Simulation summary

Calculations on MnAsO3 in R3m with DFT-LDA yield a cell volume (hexagonal axes) of 179.0 Å³, a number of atoms in the cell of 15 and a volume per atom of 11.93 Å³.
With r2SCAN+rVV10, we obtain for CsCeHgBr₆ in P312, #149 a cell volume of 369.4 Å³, a number of atoms in the cell of 9 and a volume per atom of 41.04 Å³.
Calculations on Mg₂RuH₆ in Fm-3m, #225 with r2SCAN+rVV10 yield a cell volume (36 atoms) of 285.1 Å³ and a volume per atom of 7.920 Å³.
Calculations on LaTaSbO₆ in P312, #149 with SevenNet-l3i5 (machine-learned potential) yield a cell volume (9 atoms) of 134.7 Å³.
With HSE06 hybrid DFT, we obtain for Sr2CuInO3Te in P4/nmm a cell volume (Z = 2) of 288.6 Å³.
Calculations on Cd2Si in Fm-3m with TM yield a cell volume (Z = 4) of 255.4 Å³.
With r2SCAN meta-GGA, we obtain for La₂PdPb₆ in Fm-3m, #225 a cell volume (Z = 4) of 1066 Å³.
Calculations on TiTa₄NbGe₃ in R3, #146 with DFT (PBEsol) yield a cell volume (hexagonal axes) of 473.5 Å³ and a number of atoms in the cell of 27.
Calculations on MgCd₂Zn₃O₆ in P3m1, #156 with PET-MAD-S 1.6 (machine-learned potential) yield a cell volume of 158.0 Å³ and a number of formula units Z of 1.
With DFT (PBEsol), we obtain for BaSrSi₄ in Immm, #71 a cell volume of 281.2 Å³, a number of formula units Z of 2 and a volume per atom of 23.43 Å³.
Calculations on KLi2AcI6 in R3 with r2SCAN+rVV10 yield a cell volume (hexagonal axes, 30 atoms) of 1161 Å³.
With r2SCAN meta-GGA, we obtain for Ti₈Pb in I4/mmm, #139 a cell volume of 324.0 Å³ and a number of atoms in the cell of 18.